Computed values

r²SCAN gives CaNi3P2 (space group C2/m) an optical reflectivity R at 450 nm of 42 %, an optical reflectivity R at 550 nm of 48 %, an optical reflectivity R at 633 nm of 52 % and an optical reflectivity R at 650 nm of 53 %.
r²SCAN predicts that Sc₅SiS₅ (space group C2/m) has an optical reflectivity R at 450 nm of 30 %, an optical reflectivity R at 550 nm of 29 %, an optical reflectivity R at 633 nm of 30 % and an optical reflectivity R at 650 nm of 31 %.
r²SCAN gives Sr₂Au₄InSn₃ (space group P4̄m2) an optical reflectivity R at 450 nm of 49 %, an optical reflectivity R at 550 nm of 55 %, an optical reflectivity R at 633 nm of 60 % and an optical reflectivity R at 650 nm of 60 %.
r²SCAN predicts that Mg₂RhSi₂ (space group P4/mbm) has an optical reflectivity R at 450 nm of 47 %, an optical reflectivity R at 550 nm of 46 %, an optical reflectivity R at 633 nm of 48 % and an optical reflectivity R at 650 nm of 49 %.
r²SCAN predicts that Sc2Ni3Zn4 (space group Fmmm) has an optical reflectivity R at 450 nm of 55 %, an optical reflectivity R at 550 nm of 63 %, an optical reflectivity R at 633 nm of 67 % and an optical reflectivity R at 650 nm of 68 %.
r²SCAN gives YAg₆Ga₂ (space group P4/mmm) an optical reflectivity R at 450 nm of 53 %, an optical reflectivity R at 550 nm of 71 %, an optical reflectivity R at 633 nm of 74 % and an optical reflectivity R at 650 nm of 75 %.
r²SCAN predicts that Ca₂Ni₅C₃ (space group P4/mbm) has an optical reflectivity R at 450 nm of 43 %, an optical reflectivity R at 550 nm of 48 %, an optical reflectivity R at 633 nm of 54 % and an optical reflectivity R at 650 nm of 56 %.
r²SCAN predicts that RhIr₂Si₂ (space group P3̄m1) has an optical reflectivity R at 450 nm of 46 %, an optical reflectivity R at 550 nm of 49 %, an optical reflectivity R at 633 nm of 48 % and an optical reflectivity R at 650 nm of 48 %.
r²SCAN gives KCu₄As₂ (space group R3̄m) an optical reflectivity R at 450 nm of 43 %, an optical reflectivity R at 550 nm of 39 %, an optical reflectivity R at 633 nm of 38 % and an optical reflectivity R at 650 nm of 38 %.
r²SCAN gives CaAgZn10 (space group Pmmm) an optical reflectivity R at 450 nm of 69 %, an optical reflectivity R at 550 nm of 69 %, an optical reflectivity R at 633 nm of 67 % and an optical reflectivity R at 650 nm of 67 %.
r²SCAN gives TbGa₂ (space group P6/mmm) an optical reflectivity R at 450 nm of 44 %, an optical reflectivity R at 550 nm of 45 %, an optical reflectivity R at 633 nm of 48 % and an optical reflectivity R at 650 nm of 51 %.
r²SCAN predicts that VMoPt₂ (space group P4/mmm) has an optical reflectivity R at 450 nm of 62 %, an optical reflectivity R at 550 nm of 63 %, an optical reflectivity R at 633 nm of 63 % and an optical reflectivity R at 650 nm of 63 %.
r²SCAN predicts that HoSnGe (space group Cmcm) has an optical reflectivity R at 450 nm of 48 %, an optical reflectivity R at 550 nm of 49 %, an optical reflectivity R at 633 nm of 56 % and an optical reflectivity R at 650 nm of 55 %.
r²SCAN predicts that Sr₂Zn₅Si₃ (space group P4mm) has an optical reflectivity R at 450 nm of 54 %, an optical reflectivity R at 550 nm of 48 %, an optical reflectivity R at 633 nm of 48 % and an optical reflectivity R at 650 nm of 48 %.
r²SCAN predicts that Sr₃Zn₂In₉ (space group Immm) has an optical reflectivity R at 450 nm of 68 %, an optical reflectivity R at 550 nm of 65 %, an optical reflectivity R at 633 nm of 65 % and an optical reflectivity R at 650 nm of 65 %.
r²SCAN predicts that Cu (space group Fm-3m) has an optical reflectivity R at 450 nm of 58 %, an optical reflectivity R at 550 nm of 67 %, an optical reflectivity R at 633 nm of 70 % and an optical reflectivity R at 650 nm of 71 %.
r²SCAN gives MoPt2-type VPt₂ an optical reflectivity R at 450 nm of 66 %, an optical reflectivity R at 550 nm of 63 %, an optical reflectivity R at 633 nm of 62 % and an optical reflectivity R at 650 nm of 62 %.
r²SCAN predicts that ZnGa6Al12 (space group R-3) has an optical reflectivity R at 450 nm of 88 %, an optical reflectivity R at 550 nm of 88 %, an optical reflectivity R at 633 nm of 87 % and an optical reflectivity R at 650 nm of 87 %.
r²SCAN gives AlZr₆N₄ (space group Cmcm) an optical reflectivity R at 450 nm of 50 %, an optical reflectivity R at 550 nm of 48 %, an optical reflectivity R at 633 nm of 56 % and an optical reflectivity R at 650 nm of 57 %.
r²SCAN predicts that Ni₇Pt (space group Fm3̄m) has an optical reflectivity R at 450 nm of 71 %, an optical reflectivity R at 550 nm of 69 %, an optical reflectivity R at 633 nm of 69 % and an optical reflectivity R at 650 nm of 69 %.
r²SCAN gives Cu4Au4Zn3 (space group Immm) an optical reflectivity R at 450 nm of 52 %, an optical reflectivity R at 550 nm of 76 %, an optical reflectivity R at 633 nm of 86 % and an optical reflectivity R at 650 nm of 87 %.
r²SCAN gives HfTaW₁₄ (space group Cmmm) an optical reflectivity R at 450 nm of 52 %, an optical reflectivity R at 550 nm of 55 %, an optical reflectivity R at 633 nm of 58 % and an optical reflectivity R at 650 nm of 59 %.
r²SCAN predicts that Hf₄GeP (space group P4/mcc) has an optical reflectivity R at 450 nm of 46 %, an optical reflectivity R at 550 nm of 50 %, an optical reflectivity R at 633 nm of 53 % and an optical reflectivity R at 650 nm of 53 %.
r²SCAN+rVV10 gives La₈Sb₃Te₄S (space group R3̄m) an optical reflectivity R at 450 nm of 30 %, an optical reflectivity R at 550 nm of 27 %, an optical reflectivity R at 633 nm of 24 % and an optical reflectivity R at 650 nm of 23 %.